First-principles data

HSE06+SOC run on beta-BiTaO4, n-type carriers finished: Seebeck coefficient at 900 K (doping 1e+18 per cm³) = -744 μV/K, Seebeck coefficient at 900 K (doping 1e+19 per cm³) = -546 μV/K, Seebeck coefficient at 900 K (doping 1e+20 per cm³) = -347 μV/K, Seebeck coefficient at 900 K (doping 1e+21 per cm³) = -148 μV/K
r2SCAN run on YAu7Ga5 in Imm2 finished: states at the Fermi level = 0.21 per eV per atom
PBEsol run on ScNbO4 in Pnc2, Ge substituting for Nb, 1 in 8 finished: net spin moment of the cell = 1 μB, largest spin moment on one atom = 0.181 μB
r2SCAN+rVV10 run on YPSe2S2 in P-1, at a temperature of 300 K finished: frequency below which heat is carried (50%) = 33 cm-1, frequency below which heat is carried (90%) = 98 cm-1
r2SCAN run on Sr2RhZrO6 in P-1 finished: Curie temperature = 248 K, mean field temperature = 322 K, Curie Weiss temperature = 322 K, magnon bandwidth = 233 meV
r2SCAN run on LaCo6Ge4 in P-6m2 finished: elastic constant (C11) = 238 GPa, elastic constant (C12) = 90.3 GPa, elastic constant (C13) = 71.8 GPa, elastic constant (C33) = 163 GPa, elastic constant (C44) = 90.9 GPa
r2SCAN run on RbKGa2H8 in R-3 finished: mean Bader basin volume (Rb) = 28.4 Å³, mean Bader basin volume (K) = 23.4 Å³, mean Bader basin volume (Ga) = 18.1 Å³, mean Bader basin volume (H) = 13.8 Å³
r2SCAN+rVV10 run on FeSi3P5 in P1 finished: energy of formation = -0.19 eV per atom
r2SCAN with HSE06 band edges run on pseudowollastonite-type BaGeO3 in C2/c, O_{i} finished: zero phonon line (electron capture at charge +1) = 4.13 eV, relaxation energy (electron capture at charge +1) = 1.29 eV, mean phonon energy (electron capture at charge +1) = 77 meV, lower bound on the Huang Rhys factor (electron capture at charge +1) = 16.7, classical barrier to nonradiative capture (electron capture at charge +1) = 1.56 eV, emission peak if radiative (electron capture at charge +1) = 2.84 eV
r2SCAN+rVV10 run on Pnma Co2Si(100) on Pm-3m CoAl(110) finished: work of separation = 3.97 J/m², shortest distance across = 2.17 Å, contact potential = -0.59 eV
r2SCAN, for the best-conducting or the mean polarisation run on Mn2Si in P6_3/mmc (remark: above a zero of ε1 at 3.07 eV that is too damped to count) finished: energy of the lowest plasmon for the best-conducting or the mean polarisation = 19.97 eV
r2SCAN run on La12Ir5Pt2 in C2/m finished: electrons per atom (filled shells, La 5d) = 2.1, band centre from the Fermi level (filled shells, La 5d) = -2.18 eV, electrons per atom (filled shells, La 4f) = 0.2, band centre from the Fermi level (filled shells, La 4f) = -2.23 eV, electrons per atom (filled shells, Ir 5d) = 8.0, band centre from the Fermi level (filled shells, Ir 5d) = -2.66 eV
r2SCAN run on Ti4Au2CN in P-3m1 finished: energy of formation = -0.98 eV per atom
r2SCAN+rVV10 run on C20H13BrO5 in P-1 finished: energy above hull = 295 meV/atom, cohesive energy = 5.30 eV/atom, density = 1.80 g/cm³
r2SCAN run on MoNiAs in P-62m finished: elastic constant (C11) = 334 GPa, elastic constant (C12) = 180 GPa, elastic constant (C13) = 170 GPa, elastic constant (C33) = 310 GPa, elastic constant (C44) = 90.6 GPa
r2SCAN with HSE06's shift run on amorphous Y0.62Sc0.38O1.5 (remark: a learned potential made the glass) finished: calculated Tauc gap = 5.393 eV, refractive index at 633 nm = 2.024